First-principles data

LiCaF3 (Pm-3m, No. 221) by GW (G₀W₀@PBE) => calculated band gap Eg 10.7 eV
BaAg2O2 (I4_1/amd, No. 141), neutral Ba-site vacancy, 30-atom cell, from the pure elements by PET-OMAD-S+D3(BJ) (machine-learned potential) => E_f 6.8 eV